Computed values

LaMoO3 (space group Pnma, No. 62), temperature: 300 by Boltzmann equation in r2SCAN+U (remark: without scattering by spins) => isotropically averaged lattice contribution to the thermal conductivity at 300 K (DFT+U, r2SCAN functional) 5.23 W/mK, minimum over directions of the lattice thermal conductivity κl at 300 K from Boltzmann transport using r2SCAN with a Hubbard U correction 5.01 W/mK, ratio of κph along the most conductive direction to that along the least conductive (300 K, Boltzmann equation, r²SCAN+U) 1.07